Simulation summary

KNbBr₆ (space group C2/c, no. 15) / r²SCAN+rVV10 / me* (DOS) 2.2 m_0 / CB effective density of states at 300 K 8.2e+19 cm^-3 / energy distance from the lowest conduction band to the next 0.10 eV / hole effective mass mp* 4.7 m_0 / hole DOS mass mdh 9.8 m_0 / NV (300 K) 7.7e+20 cm^-3
C₁₅H₉N (space group Fdd2, no. 43) / r²SCAN+rVV10 / me* (DOS) 3.6 m_0 / CB effective density of states at 300 K 1.7e+20 cm^-3 / energy distance from the lowest conduction band to the next 0.00 eV / hole effective mass mp* 1.0 m_0 / hole DOS mass mdh 3.6 m_0 / NV (300 K) 1.7e+20 cm^-3
Sr₃In₂As₄ (space group C2/m, no. 12) / r²SCAN+rVV10 / me* (DOS) 0.87 m_0 / CB effective density of states at 300 K 2e+19 cm^-3 / energy distance from the lowest conduction band to the next 0.94 eV / hole effective mass mp* 0.44 m_0 / hole DOS mass mdh 1.1 m_0 / NV (300 K) 2.9e+19 cm^-3
CsK₂Na₃Cl₆ (space group C2/m, no. 12) / r²SCAN+rVV10 / me* (DOS) 0.43 m_0 / CB effective density of states at 300 K 7.1e+18 cm^-3 / energy distance from the lowest conduction band to the next 0.72 eV / hole effective mass mp* 2.2 m_0 / hole DOS mass mdh 5.8 m_0 / NV (300 K) 3.5e+20 cm^-3